Formula & Symmetry & Case & Method & Remark & Result \\
\hline
PuCl$_3$ & P6$_3$/m, hexagonal & +1.5% biaxial strain in the (0001) plane & DFT-HSE06 & doubtful & theoretical bandgap 0.00 eV \\
Cs$_2$TeO$_4$ & Pnma, orthorhombic & (010) surface plane, O termination above Cs$_2$TeO$_2$, from the bulk band edges & DFT-r2SCAN & - & CBM depth below vacuum 2.99 eV \\
amorphous In$_2$O$_3$-doped SnO$_2$ (23.5 mol% In$_2$O$_3$) & - & - & r2SCAN with HSE06's shift & a learned potential made the glass & theoretical Tauc band gap 2.096 eV; refractive index at 633 nm 2.112 \\
La3BiO2 & I4/mmm & (110) surface & DFT-r2SCAN & - & E$_{surf}$ 0.69 J m-2 \\